DFT results

Compound & Space group & Functional & Remark & Result \\
\hline
SnSc$_{3}$ & Pm$\bar{3}$m & MACE-MPA-0 (machine-learned potential) & - & volume of the unit cell 93.23 Å³; number of formula units Z 1 \\
Cu$_{2}$AgAu$_{3}$ & P4/mmm & PET-OMat-S (machine-learned potential) & - & volume of the unit cell 95.15 Å³; number of formula units Z 1 \\
Pb$_{2}$LaNaO$_{6}$ & Amm2 & GGA-PBE & - & volume of the unit cell (Z = 2) 317.0 Å³ \\
InAlN2 & I-42d & PET-OMat-S (machine-learned potential) & - & volume of the unit cell 209.0 Å³; number of atoms in the cell 16; volume per atom 13.06 Å³ \\
rock salt titanium nitride & Fm$\bar{3}$m & GGA-PBEsol & - & volume of the unit cell 74.42 Å³; number of formula units Z 4 \\
IrGe & Pnma & GGA-PBEsol & - & volume of the unit cell 123.4 Å³; number of atoms in the cell 8 \\
K3U4O12 & P4mm & r²SCAN & - & volume of the unit cell (19 atoms) 311.4 Å³ \\
NaSbTeSe & R3m & r²SCAN+rVV10 & - & volume of the unit cell (hexagonal axes, Z = 3) 337.1 Å³ \\
Zr3Ni3Ge2Si & P-62m & MACE-MPA-0 (machine-learned potential) & - & volume of the unit cell (9 atoms) 140.1 Å³ \\
B$_{2}$NP & P$\bar{6}$m2 & r²SCAN+rVV10 & - & volume of the unit cell (4 atoms) 49.77 Å³ \\
SnO2 & P3221 & MACE-MPA-0 (machine-learned potential) & - & volume of the unit cell 174.2 Å³; number of formula units Z 3 \\
FeCoPd4 & P4/mmm & r²SCAN & - & volume of the unit cell (Z = 1) 83.98 Å³ \\
Y$_{5}$P$_{4}$S & Immm & PET-OMat-S (machine-learned potential) & - & volume of the unit cell 449.6 Å³; number of formula units Z 2; volume per atom 22.48 Å³ \\
antimony thiophosphate (SbPS$_{4}$) & P$\bar{1}$ & r²SCAN+rVV10 & - & volume of the unit cell 1846 Å³; number of formula units Z 12; volume per atom 25.64 Å³ \\
Ni2Ag2SnSb & P4mm & HSE & - & volume of the unit cell (6 atoms) 102.2 Å³; volume per atom 17.03 Å³ \\
cubic perovskite strontium zirconate & - & GGA-PBE & - & volume of the unit cell (Z = 1) 72.47 Å³ \\
Tl2SCl6 & Immm & PET-MAD-S 1.6 (machine-learned potential) & - & volume of the unit cell (18 atoms) 467.7 Å³ \\
Ti$_{3}$Zr$_{3}$Ge$_{2}$As & P$\bar{6}$2m & PET-MAD-S 1.6 (machine-learned potential) & - & volume of the unit cell (9 atoms) 163.5 Å³ \\
ZrCu2Zn & Fm-3m & r²SCAN & - & volume of the unit cell (16 atoms) 234.3 Å³; volume per atom 14.64 Å³ \\
Ca3BAsO3 & P63/mmc & GGA-PBEsol & - & volume of the unit cell 266.2 Å³; number of formula units Z 2 \\
hcp Co & P63/mmc & MACE-MPA-0 (machine-learned potential) & - & volume of the unit cell 21.73 Å³; number of atoms in the cell 2 \\
WTiN$_{2}$ & Pmm2 & vdW-DF-cx & - & volume of the unit cell (4 atoms) 39.27 Å³ \\
silver indium telluride (AgInTe$_{2}$) & P3m1 & r²SCAN & - & volume of the unit cell 137.4 Å³; number of atoms in the cell 4; volume per atom 34.36 Å³ \\
Cu$_{8}$V$_{3}$Nb & C2/m & GGA-PBEsol & doubtful: it relaxed to a cell whose proportions differ from the given one's by over 8% & volume of the unit cell 296.0 Å³; number of formula units Z 2 \\